Computed values

Calculations on MgV4O8 in Pm with r²SCAN+U and HSE06 (remark: signs depend on the cell's orientation) yield a piezoelectric stress constant (e11) of 0.06 C m⁻², a piezoelectric stress constant (e12) of -0.50 C m⁻², a piezoelectric stress constant (e13) of 0.15 C m⁻², a piezoelectric stress constant (e15) of -0.02 C m⁻², a piezoelectric stress constant (e24) of -0.13 C m⁻² and a piezoelectric stress constant (e26) of -0.98 C m⁻².